amorphous La49Al23Zr16Sc12 oxide; r2SCAN+rVV10 (remark: a learned potential made the glass); Cahill-Pohl minimum thermal conductivity at 300 K 0.89 W/(m K); Cahill-Pohl minimum thermal conductivity at high temperature 1.0 W/(m K); longitudinal speed of sound 5.22 km/s; transverse speed of sound 2.67 km/s
non-crystalline H37B36Si27 (2.069 g/cm3); r2SCAN+rVV10 (remark: a learned potential made the glass); Cahill-Pohl minimum thermal conductivity at 300 K 1.5 W/(m K); Cahill-Pohl minimum thermal conductivity at high temperature 2.1 W/(m K); longitudinal speed of sound 8.12 km/s; transverse speed of sound 4.45 km/s
non-crystalline Hf0.54Al0.23Si0.23O0.75N0.75; r2SCAN+rVV10 (remark: a learned potential made the glass); Cahill-Pohl minimum thermal conductivity at 300 K 1.0 W/(m K); Cahill-Pohl minimum thermal conductivity at high temperature 1.2 W/(m K); longitudinal speed of sound 5.44 km/s; transverse speed of sound 2.96 km/s
non-crystalline (SiO2)0.734(Al2O3)0.203(B2O3)0.063; r2SCAN+rVV10 (remark: a learned potential made the glass); Cahill-Pohl minimum thermal conductivity at 300 K 1.1 W/(m K); Cahill-Pohl minimum thermal conductivity at high temperature 1.3 W/(m K); longitudinal speed of sound 6.32 km/s; transverse speed of sound 3.60 km/s
non-crystalline ZrO2–Ta2O5 (87.6 mol% ZrO2, 12.4 mol% Ta2O5); r2SCAN+rVV10 (remark: a learned potential made the glass); Cahill-Pohl minimum thermal conductivity at 300 K 0.98 W/(m K); Cahill-Pohl minimum thermal conductivity at high temperature 1.1 W/(m K); longitudinal speed of sound 5.28 km/s; transverse speed of sound 2.72 km/s
non-crystalline Si0.51Al0.39Zr0.1O0.92N0.59; r2SCAN+rVV10 (remark: a learned potential made the glass); Cahill-Pohl minimum thermal conductivity at 300 K 1.4 W/(m K); Cahill-Pohl minimum thermal conductivity at high temperature 1.8 W/(m K); longitudinal speed of sound 7.65 km/s; transverse speed of sound 4.31 km/s
non-crystalline (HfO2)0.543(ZrO2)0.309(Y2O3)0.064(TiO2)0.085; r2SCAN+rVV10 (remark: a learned potential made the glass); Cahill-Pohl minimum thermal conductivity at 300 K 0.96 W/(m K); Cahill-Pohl minimum thermal conductivity at high temperature 1.1 W/(m K); longitudinal speed of sound 5.09 km/s; transverse speed of sound 2.64 km/s
non-crystalline Sb45Se55 (at.%); r2SCAN+rVV10 (remark: a learned potential made the glass; its conductivities tend to be high); Cahill-Pohl minimum thermal conductivity at 300 K 0.25 W/(m K); Cahill-Pohl minimum thermal conductivity at high temperature 0.26 W/(m K); longitudinal speed of sound 2.23 km/s; transverse speed of sound 1.17 km/s
non-crystalline SiO1.22N0.52; r2SCAN+rVV10 (remark: a learned potential made the glass; the cells have voids); Cahill-Pohl minimum thermal conductivity at 300 K 1.2 W/(m K); Cahill-Pohl minimum thermal conductivity at high temperature 1.5 W/(m K); longitudinal speed of sound 7.24 km/s; transverse speed of sound 4.26 km/s
amorphous Zn75Si17Sn8 oxide; r2SCAN+rVV10 (remark: a learned potential made the glass); Cahill-Pohl minimum thermal conductivity at 300 K 0.96 W/(m K); Cahill-Pohl minimum thermal conductivity at high temperature 1.1 W/(m K); longitudinal speed of sound 5.18 km/s; transverse speed of sound 2.58 km/s
non-crystalline (La2O3)0.454(SiO2)0.462(Al2O3)0.085; r2SCAN+rVV10 (remark: a learned potential made the glass); Cahill-Pohl minimum thermal conductivity at 300 K 0.81 W/(m K); Cahill-Pohl minimum thermal conductivity at high temperature 0.89 W/(m K); longitudinal speed of sound 4.80 km/s; transverse speed of sound 2.47 km/s
non-crystalline (La2O3)0.617(TiO2)0.261(Y2O3)0.122; r2SCAN+rVV10 (remark: a learned potential made the glass); Cahill-Pohl minimum thermal conductivity at 300 K 0.77 W/(m K); Cahill-Pohl minimum thermal conductivity at high temperature 0.83 W/(m K); longitudinal speed of sound 4.71 km/s; transverse speed of sound 2.39 km/s
non-crystalline (TiO2)0.693(Ta2O5)0.196(Al2O3)0.111; r2SCAN+rVV10 (remark: a learned potential made the glass); Cahill-Pohl minimum thermal conductivity at 300 K 1.0 W/(m K); Cahill-Pohl minimum thermal conductivity at high temperature 1.2 W/(m K); longitudinal speed of sound 5.29 km/s; transverse speed of sound 2.86 km/s
non-crystalline In20Ge21P12Se47 (at.%); r2SCAN+rVV10 (remark: a learned potential made the glass; its conductivities tend to be high); Cahill-Pohl minimum thermal conductivity at 300 K 0.38 W/(m K); Cahill-Pohl minimum thermal conductivity at high temperature 0.39 W/(m K); longitudinal speed of sound 3.00 km/s; transverse speed of sound 1.64 km/s
non-crystalline Ge16Se57S27 (at.%); r2SCAN+rVV10 (remark: a learned potential made the glass; its conductivities tend to be high); Cahill-Pohl minimum thermal conductivity at 300 K 0.25 W/(m K); Cahill-Pohl minimum thermal conductivity at high temperature 0.25 W/(m K); longitudinal speed of sound 2.14 km/s; transverse speed of sound 1.13 km/s
non-crystalline SnO2–Ga2O3–In2O3 (55.1 mol% SnO2, 23.2 mol% Ga2O3, 21.7 mol% In2O3); r2SCAN+rVV10 (remark: a learned potential made the glass); Cahill-Pohl minimum thermal conductivity at 300 K 0.95 W/(m K); Cahill-Pohl minimum thermal conductivity at high temperature 1.1 W/(m K); longitudinal speed of sound 5.21 km/s; transverse speed of sound 2.64 km/s
amorphous Al56Hf44 oxynitride with 13% N; r2SCAN+rVV10 (remark: a learned potential made the glass); Cahill-Pohl minimum thermal conductivity at 300 K 1.1 W/(m K); Cahill-Pohl minimum thermal conductivity at high temperature 1.3 W/(m K); longitudinal speed of sound 5.75 km/s; transverse speed of sound 3.07 km/s
amorphous Si89B11 at 2.267 g/cm³; r2SCAN+rVV10 (remark: a learned potential made the glass); Cahill-Pohl minimum thermal conductivity at 300 K 1.1 W/(m K); Cahill-Pohl minimum thermal conductivity at high temperature 1.3 W/(m K); longitudinal speed of sound 7.79 km/s; transverse speed of sound 4.52 km/s
non-crystalline (SiO2)0.53(MgO)0.47; r2SCAN+rVV10 (remark: a learned potential made the glass); Cahill-Pohl minimum thermal conductivity at 300 K 1.2 W/(m K); Cahill-Pohl minimum thermal conductivity at high temperature 1.5 W/(m K); longitudinal speed of sound 6.62 km/s; transverse speed of sound 3.68 km/s